Calculated properties

With r2SCAN, we obtain for Ga2Mg5As6 (#55) an average volume per atom of 20 Å^3/atom.
With r2SCAN with HSE06 band edges, we obtain for the H_i defect in CrMgO4 (#63) an emission linewidth at 300 K for hole capture by the 0 charge state of 0.66 eV.
Calculations on CuAgK2Cl4 (#74) with r2SCAN+rVV10 shifted to the HSE06 gap yield an E_onset (direct absorption, α = 1/μm) of 4.86 eV, a theoretical onset–gap separation (E_onset − E_gap) of 1.02 eV, an E_onset (direct absorption, α = 10/μm) of 6.24 eV, a coefficient of direct absorption for 589 nm light of 0.00 per μm and an ideal solar cell efficiency for a 0.5 μm thick absorber with direct absorption only of 0.0 %.
Calculations on Re2Ho5O12 (#12) with PBEsol+U yield an optical dielectric constant of 5.55, an ionic dielectric constant ε_ion of 11.6, a RI of 2.36, a double refraction of 0.449, a below-gap reflectance of 0.163 and an electronic contribution to the polarizability of 34.9 Å³ per formula unit.